DFT results

According to DFT (r2SCAN), a pair made of a carbon substitutional on nitrogen and a boron substitutional on aluminum in wurtzite aluminium nitride in P63mc, hexagonal has a binding energy Eb (B_Al^{•} + C_N^{•} → (B_Al-C_N)^{••}, isolated defects minus complex) of 1.47 eV, a binding energy Eb (B_Al^{×} + C_N^{×} → (B_Al-C_N)^{×}, isolated defects minus complex) of 0.79 eV and a binding energy Eb (B_Al^{×} + C_N′ → (B_Al-C_N)′, isolated defects minus complex) of 0.50 eV.
According to DFT (r2SCAN), As on Ga's site next to Zn on Ga's site in zinc-blende GaAs in F-43m has a binding energy Eb (As_Ga^{••} + Zn_Ga′ → (As_Ga-Zn_Ga)^{•}, isolated defects minus complex) of 0.57 eV, a binding energy Eb (As_Ga^{•} + Zn_Ga′ → (As_Ga-Zn_Ga)^{×}, isolated defects minus complex) of 0.30 eV and a binding energy Eb (As_Ga^{×} + Zn_Ga′ → (As_Ga-Zn_Ga)′, isolated defects minus complex) of 0.05 eV.
According to hybrid DFT (HSE06), a pair made of a germanium vacancy and an arsenic substitutional on germanium in argutite (germanium(IV) oxide) (remark: As_Ge–v_Ge(+1) can rearrange into a lower defect; the host may rearrange around As_Ge–v_Ge(+1); As_Ge–v_Ge can rearrange into a lower defect; v_Ge(0) can rearrange into a lower defect; the host may rearrange around v_Ge(0); v_Ge can rearrange into a lower defect) has a binding energy Eb (EF at the VBM, isolated defects minus complex) of 0.41 eV.
At the DFT (r2SCAN) level, a pair made of hydrogen at an interstitial site and a carbon substitutional on sulfur in 2H-tungsten(IV) sulfide shows a binding energy Eb (C_S′ + H_i^{×} → (C_S-H_i)′, isolated defects minus complex) of 3.85 eV.
At the PBE0 level, N on O's site next to interstitial F in monoclinic ZrO2 in P21/c (remark: N_O–F_i(0) can rearrange into a lower defect; N_O–F_i can rearrange into a lower defect; F_i can rearrange into a lower defect) shows a binding energy Eb (N_O^{•} + F_i′ → (N_O-F_i)^{×}, isolated defects minus complex) of 1.33 eV.
According to hybrid DFT (HSE06), a pair made of nitrogen at an interstitial site and a chlorine substitutional on carbon in 4H-carborundum (remark: Cl_C–N_i(+2) is lower with its parts further apart; N_i can rearrange into a lower defect) has a binding energy Eb (EF at the VBM, isolated defects minus complex) of -1.79 eV.
At the PBE0 level, a pair made of a sulfur substitutional on oxygen and a carbon substitutional on silicon in α-quartz silicon(IV) oxide (remark: C_Si–S_O can rearrange into a lower defect; the host may rearrange around C_Si–S_O(+2)) shows a binding energy Eb (C_Si^{•} + S_O^{•} → (C_Si-S_O)^{••}, isolated defects minus complex) of 1.84 eV.
At the hybrid DFT (HSE06) level, a pair made of nitrogen at a substitutional site and boron at a substitutional site in diamond (carbon) shows a binding energy Eb (B_C′ + N_C^{•} → (B_C-N_C)^{×}, isolated defects minus complex) of 2.25 eV and a binding energy Eb (B_C′ + N_C^{×} → (B_C-N_C)′, isolated defects minus complex) of 0.90 eV.